Simulation summary

formula & symmetry & method & bulk modulus (K) [GPa] \\
\hline
Sr$_{7}$Hf(BO$_{3}$)$_{6}$ & R$\bar{3}$ & DFT (r2SCAN) & 45.1 \\
Sr2La6Cu7FeO20 & Pm & r2SCAN+U & 147 \\
HfZrIr$_{2}$Sb$_{2}$ & Pm & DFT (r2SCAN) & 166 \\
V12IrAl3 & Pmmm & DFT (r2SCAN) & 177 \\
Ba$_{3}$GeO$_{4}$ & Pmn2$_{1}$ & DFT (r2SCAN) & 37.1 \\